Calculated properties

With HSEsol, we obtain for Ca2CuZn2P3 (#194) a unit cell volume of 294.7 Å³, a number of atoms in the cell of 16 and a volume per atom of 18.42 Å³.
With r²SCAN+rVV10, we obtain for ordered W0.5Mo0.5Te0.5SSe0.5 (#6) a unit cell volume of 249.7 Å³ and a number of atoms in the cell of 12.
With GGA-PBEsol, we obtain for Rb4LiH5 (R-3m) a cell volume V (hexagonal axes) of 661.8 Å³ and a number of atoms in the cell of 30.
Calculations on SnSe (#221) with GGA-PBEsol yield a unit cell volume (Z = 1) of 46.70 Å³ and a volume per atom of 23.35 Å³.
With r²SCAN, we obtain for AgMnTe2 (R-3m) a volume of the unit cell (hexagonal axes, 12 atoms) of 295.2 Å³.
With r²SCAN, we obtain for Na2AcCrH8 (#164) a cell volume V of 138.6 Å³, a number of formula units Z of 1 and a volume per atom of 11.55 Å³.
With r²SCAN, we obtain for Y5Si2 (#62) a unit-cell volume (56 atoms) of 1535 Å³.
With GGA-PBEsol, we obtain for Hf4Nb4Ni3Pd (#107) a unit cell volume of 399.3 Å³ and a number of formula units Z of 2.